{"formula": "Mg4Te3O", "sg": "P-43m", "xc": "DFT (PBEsol)", "unit cell volume [Å³]": 208.1, "number of atoms in the cell": 8}
{"formula": "MgYIr2Ga2", "sg": "P-3m1, #164", "xc": "DFT (PBEsol)", "unit cell volume (Z = 1) [Å³]": 103.3}